crystal & space group & case & method & result \\
\hline
BaPd2InSb & P4/nmm & - & HSE06 & calculated band gap including spin-orbit coupling 0.00 eV \\
Ba2Pd3PtAs4 & P-4m2 & - & r²SCAN & calculated band gap including spin-orbit coupling 0.00 eV \\
Be36Ge(CN2)35N2 & I-42m & - & HSE06 & calculated band gap including spin-orbit coupling 4.40 eV \\
Sc8Sn & I4/mmm & - & r²SCAN & calculated band gap including spin-orbit coupling 0.00 eV \\
Y2Pt3In5 & Cmc2_1 & - & r²SCAN & calculated band gap including spin-orbit coupling 0.00 eV \\
AuSnGeTe3 & P2_1/m & - & HSE06 & calculated band gap including spin-orbit coupling 0.00 eV \\
Cs7Au5H2 & Immm & - & r²SCAN & calculated band gap including spin-orbit coupling 0.00 eV \\
GeMoTe6 & C2/m & - & r2SCAN+rVV10 & calculated band gap including spin-orbit coupling 0.00 eV \\
Na4U3OsN8 & R-3m & - & HSE06 & calculated band gap including spin-orbit coupling 0.39 eV \\
YIn3Te4 & R-3m & - & HSE06 & calculated band gap including spin-orbit coupling 0.00 eV \\
MnNi12Sn3 & P4/mmm & - & r²SCAN & calculated band gap including spin-orbit coupling 0.00 eV \\
Hf0.486Zr0.514S2 & P-3m1 & random alloy & HSE06 & calculated band gap including spin-orbit coupling 1.73 eV; calculated minimum direct band gap over the sampled k-points 2.61 eV; calculated bowing constant of the band gap 0.11 eV \\